{"compound": "PtIrSc2(100) surface", "space_group": "P4/mmm", "system": "terminated by a half-occupied layer of IrPt over 2 Sc", "method": "r²SCAN", "WF [eV]": 4.10}
{"compound": "Zn7Ag5La(100) surface", "space_group": "C2", "system": "4.6 Å film", "method": "r²SCAN", "WF [eV]": 4.11}
{"compound": "GaFe2Mn(010) surface", "space_group": "Immm", "system": "6.0 Å film", "method": "HSE06", "remark": "doubtful", "WF [eV]": 4.45}
{"compound": "CuIrLa2(20-1) surface", "space_group": "P21/m", "method": "r²SCAN", "WF [eV]": 2.52}
{"compound": "TiNb2Se6", "system": "As_Se center (next to 1 Nb and 2 Ti) in a sheet, 1 in 18", "method": "vdW-DF-C09", "WF [eV]": 5.14}
{"compound": "CoTiB(10-11) surface", "space_group": "P-62m", "system": "no spin", "method": "r²SCAN", "WF [eV]": 3.53}
{"compound": "Ag2Mg2Li(021) surface", "space_group": "Cmcm", "method": "r²SCAN", "WF [eV]": 3.27}
{"compound": "Ti2NbPd", "space_group": "P4/mmm", "system": "(110) surface, 9.0 Å film", "method": "SOGGA", "WF [eV]": 4.15}